r2SCAN gives V2SnC MAX phase [P63/mmc] a unit-cell volume (Z = 2) of 108.2 Å³. r2SCAN gives Sr₃AuPO₂ [P3m1] a unit cell volume (77 atoms) of 1683 Å³. r2SCAN predicts that CaZn intermetallic [Pm3̄m] has a volume of the conventional unit cell (2 atoms) of 48.79 Å³ and a volume per atom of 24.39 Å³. r2SCAN predicts that PtAu3 [R-3m] has a unit cell volume (hexagonal axes) of 202.6 Å³ and a number of formula units Z of 3.